Computed values

When Cd₄Ga₂O₇ in P6₃/mmc is calculated with DFT (r2SCAN), the highest Γ-point phonon frequency without LO–TO splitting is 577 cm^-1.